Simulation summary

We ran r²SCAN on NiPt5Al2 (Pbam) and found that its local magnetic moment on Ni is 0.88 μ_B.
We ran r²SCAN on Ni2RhCu (P4/mmm) and found that its local magnetic moment on Ni is 0.76 μ_B and its local magnetic moment on Rh is 0.91 μ_B.
We ran r²SCAN+rVV10 on Tl2CePuSe4 (P2/m) and found that its local magnetic moment on Ce is 1.01 μ_B and its local magnetic moment on Pu is 4.84 μ_B.
When LaMgGe (Pnma) is calculated with r²SCAN, the local magnetic moment on La is 0.27 μ_B, the local magnetic moment on Mg is 0.04 μ_B and the local magnetic moment on Ge is -0.04 μ_B.
We ran r²SCAN+U on Ba2NiRuO6 (R-3m) and found that its local magnetic moment on Ni is 1.65 μ_B.
When Na4CeAc3S8 (R-3m) is calculated with r²SCAN+rVV10, the local magnetic moment on Ce is 1.00 μ_B.
When Y12ScIn3 (P4/mmm) is calculated with r²SCAN, the local magnetic moment on Sc is 0.27 μ_B.
When AgI2Cl4 (Imm2) is calculated with r²SCAN+rVV10, the local magnetic moment on Ag is 0.10 μ_B.
When Np2CmO6 (C2) is calculated with r²SCAN+U, the local magnetic moment on Cm is 6.38 μ_B.
When MnFe4Ru (F-43m) is calculated with r²SCAN, the local magnetic moment on Mn is -4.00 μ_B, the local magnetic moment on Fe is 2.69 μ_B and the local magnetic moment on Ru is 0.88 μ_B.
We ran r²SCAN on Fe2Pu3N6 (I4/mmm) and found that its local magnetic moment on Fe is -1.71 μ_B.
When FeNbMo2Se8 (Pmm2) is calculated with r²SCAN+rVV10, the local magnetic moment on Fe is 1.85 μ_B and the local magnetic moment on Nb is -0.25 μ_B.